Simulation summary

r2SCAN predicts that Cd3Be2Se4Te (Imm2) has a unit-cell volume (20 atoms) of 489.9 Å³.
PBEsol predicts that YScIn2N4 (I4/mmm) has a unit-cell volume (16 atoms) of 203.5 Å³.